Calculated properties

When triclinic RbCrTi3O8 [P1, #1] is calculated with HSE, the calculated min. direct gap is 3.72 eV.
We ran r²SCAN on cubic LiCl [Pm-3n, #223] and found that its calculated min. direct gap is 5.95 eV. When LiCl (rock-salt, Fm-3m) is measured, the band gap is 9.5 eV (approximate).